DFT results

Within SCAN+rVV10, a Mg-on-Pb substitution in α-PbO2 (Pbcn, orthorhombic) (12.5% Mg) is found to have a theoretical gap between filled and empty levels of 0.000 eV.

A Zr-on-Zn substitution in stannite-type Cu2ZnGeTe4 (1 in 4) was studied in GGA-PBEsol, where its theoretical gap between filled and empty levels equals 0.000 eV.

Within HSE, a Co-on-Ga substitution in wurtzite GaN (P63mc, hexagonal) (1 in 18) is found to have a theoretical gap between filled and empty levels of 1.388 eV, a net spin moment of the cell of 4 μB and a largest spin moment on one atom of 2.951 μB.

Within HSE, Cs2SnBr2Cl4 (I4/mmm) is found to have a theoretical gap between filled and empty levels of 3.282 eV.

Within LDA, a Mn-on-Ag substitution (next to 7 Ag and 3 Te) in RbAg3Te2 (P-1, triclinic) (1 in 18) (remark: doubtful: the moment doesn't fit the electron count, so bands are partly filled on this k-mesh) is found to have a theoretical gap between filled and empty levels of 0.000 eV.

A neutral Si-on-Hf antisite in HfSiC2 (Pmc21) (32-atom cell) was studied in GGA-PBEsol, where its theoretical gap between filled and empty levels equals 0.117 eV.

Cu substituting for Hg (site 8 of 8) in Cd2Hg8S5Se5 (Cm) (1 in 16) was studied in GGA-PBEsol, where its theoretical gap between filled and empty levels equals 0.000 eV.

Within GGA-PBEsol, the neutral As vacancy (site 2 of 3) in In4PAs3 (Pmn21, orthorhombic) (32-atom cell) is found to have a theoretical gap between filled and empty levels of 0.000 eV.

Within DD-RSH-CAM, a neutral In vacancy in Li2InAlSe4 (I-42m) (40-atom cell) is found to have a theoretical gap between filled and empty levels of 1.660 eV, a net spin moment of the cell of 1 μB and a largest spin moment on one atom of 0.283 μB.

Within vdW-DF, the neutral P vacancy (site 1 of 4) in PbP2O6 (P21/c, monoclinic) (72-atom cell) is found to have a theoretical gap between filled and empty levels of 0.920 eV.

Within BLYP+D3, Ga3AlNP3 (P3m1, trigonal) is found to have a theoretical gap between filled and empty levels of 0.000 eV.

Within r2SCAN+rVV10, the neutral Se vacancy (next to 3 Cr and 1 Zn) in Zn2Cr3GaSe8 (R-3m, rhombohedral) (28-atom cell) (remark: not the ground state; doubtful: the moment doesn't fit the electron count, so bands are partly filled on this k-mesh) is found to have a theoretical gap between filled and empty levels of 0.000 eV.

Within r2SCAN+rVV10, a Fe-on-Ti substitution in 1T-TiS2 (1 in 9) (remark: doubtful: the moment doesn't fit the electron count, so bands are partly filled on this k-mesh) is found to have a theoretical gap between filled and empty levels of 0.000 eV.

Within GFN1-xTB (tight binding), the neutral Ge vacancy (site 1 of 7) in Ge7Si5 (Pm, monoclinic) (24-atom cell) is found to have a theoretical gap between filled and empty levels of 0.000 eV.